1. PtWSe2Te2 (P-3m1, trigonal): rVV10 unit cell volume 148.2 Å³, number of formula units Z 1, volume per atom 24.69 Å³
2. Sn2Sr3O7 (Cmcm, orthorhombic): r2SCAN unit cell volume 681.6 Å³, number of formula units Z 4, volume per atom 14.20 Å³
3. Ga4Au4Ca (P42/nmc, tetragonal): r2SCAN unit cell volume 353.3 Å³, number of atoms in the cell 18, volume per atom 19.63 Å³
4. Au3Zr (Pmmn, orthorhombic): optB88-vdW unit-cell volume 149.1 Å³, number of formula units Z 2
5. Ga2FeTa6 (P-62m, hexagonal): r2SCAN unit cell volume 148.0 Å³, number of atoms in the cell 9
6. 1T-tin disulfide: PET-MAD-S 1.6+D3(BJ) (machine-learned potential) volume of the conventional unit cell (3 atoms) 68.67 Å³, volume per atom 22.89 Å³
7. HgBa5 (C2/m, monoclinic): r2SCAN+D3(BJ) cell volume V 639.3 Å³, number of atoms in the cell 12
8. Pt2GdSi2 (P4/nmm, tetragonal): r2SCAN unit-cell volume 173.3 Å³, number of atoms in the cell 10, volume per atom 17.33 Å³
9. Hg4ZnS3Se2 (R3m): r2SCAN+SOC conventional cell volume (hexagonal axes) 773.3 Å³, number of atoms in the cell 30
10. AuYNa2I5Br (P1, triclinic): HSE06 unit-cell volume 386.6 Å³, number of atoms in the cell 10
11. Hf2SiN (Immm, orthorhombic): LDA unit cell volume (8 atoms) 116.3 Å³
12. NbCoNiGa (F-43m): r2SCAN unit cell volume (16 atoms) 210.6 Å³
13. La2PtO5 (P21/c): r2SCAN+rVV10 unit cell volume 424.6 Å³, number of atoms in the cell 32
14. C3Si5Ge8 (R3m, rhombohedral): r2SCAN unit cell volume (hexagonal axes) 856.7 Å³, number of atoms in the cell 48
15. Hf3O5 (C2/c, monoclinic): r2SCAN unit-cell volume 405.3 Å³, number of formula units Z 4, volume per atom 12.66 Å³
16. BaIrIn6 (Immm): r2SCAN volume of the unit cell (Z = 2) 434.2 Å³
17. Sn2Ge3Te5 (R3m): r2SCAN+rVV10 volume of the unit cell (hexagonal axes, 30 atoms) 870.0 Å³
18. Ga3AuPd2Mg3 (P-62m, hexagonal): PET-OMat-S (machine-learned potential) volume of the conventional unit cell 155.4 Å³, number of formula units Z 1
19. ZnBa3ON2 (P4/mmm, tetragonal): r2SCAN volume of the conventional unit cell (Z = 1) 157.1 Å³
20. MnAg2SiS3Se (Cm, monoclinic): MACE-MPA-0 (machine-learned potential) cell volume 361.5 Å³, number of formula units Z 2
21. tellurium dioxide (TeO2) (C2/c, monoclinic): r2SCAN+D3(BJ) conventional cell volume (12 atoms) 183.8 Å³, volume per atom 15.32 Å³
22. tantalum pentoxide (Ta2O5) (Pmmn, orthorhombic): MACE-MPA-0 (machine-learned potential) (remark: doubtful) conventional cell volume (Z = 2) 198.8 Å³, volume per atom 14.20 Å³
23. Bi3Y4Sr2O4Te (P4/mmm, tetragonal): r2SCAN unit cell volume 336.1 Å³, number of atoms in the cell 14
24. InAgAuSn (P42/mmc, tetragonal): PBEsol unit cell volume 163.5 Å³, number of atoms in the cell 8